[DFT-PBEsol] Na2YLaO4 in #10: volume of the conventional unit cell = 118.2 Å³, number of formula units Z = 1, volume per atom = 14.78 Å³
[DFT-PBEsol] Tl2Ga2Se2TeS in #42: cell volume (32 atoms) = 829.7 Å³
[DFT-r2SCAN] PaGeTe in #139: volume of the conventional unit cell (12 atoms) = 302.9 Å³, volume per atom = 25.24 Å³
[DFT-PBEsol] YCoRuGe2 in #119: unit cell volume (10 atoms) = 163.7 Å³